Calculated properties

MVS predicts that Ru2IrCo4 (Cm) (remark: another spin order may be lower) has a net moment of 8.42 μB/formula unit.
HSE06 predicts that CuSrI3 (I-4m2) has a magnetic moment of 0.00 μB/formula unit.
r2SCAN gives VBa2KO5 (I4/mcm) a net magnetic moment per formula unit of 0.00 μB.
r²SCAN+U gives WCoSmNaO6 (P21) (remark: 4f moments left out) a total spin moment per formula unit of 0.00 μB.